Calculated properties

When potassium lanthanum sulfide (KLaS2) [No. 166] (+1.5% isotropic strain within the (0001) plane) is calculated with PET-OMAD-S (machine-learned potential), the lowest zone-center optical phonon frequency (negative if imaginary) is 86.07 cm⁻¹, the lattice thermal conductivity (κxx + κyy + κzz)/3 at room temperature is 1.341 W m-1 K-1, the 300 K lattice thermal conductivity (LTC) transverse to the c axis is 1.409 W m-1 K-1, the lattice contribution to the c-axis thermal conductivity at room temperature is 1.205 W m-1 K-1 and the Tr(κL)/3 at room temperature with zero isotopic mass variance is 1.343 W m-1 K-1.
We ran DFT-LDA on TaVC2 [No. 186] and found that its lowest zone-center optical phonon frequency (negative if imaginary) is 96.49 cm⁻¹.
We ran DFT (PBEsol) on yttrium thiophosphate (YPS4) [No. 82] and found that its lowest zone-center optical phonon frequency (negative if imaginary) is 83.73 cm⁻¹, its mean electronic dielectric constant ε∞ is 7.295, its static refractive index n(0) averaged over directions is 2.701 and its double refraction (ne − no) is -0.223.
When RuAl6 [No. 148] is calculated with DFT (PBEsol), the lowest zone-center optical phonon frequency (negative if imaginary) is 141.6 cm⁻¹, the phonon-induced electrical resistivity parallel to the basal plane at room temperature is 19.89 μΩ·cm, the c-axis electron-phonon resistivity at room temperature is 19.04 μΩ·cm, the electron-phonon interaction constant lambda is 0.290 and the electron mean free path (EMFP) at room temperature is 12.56 nm.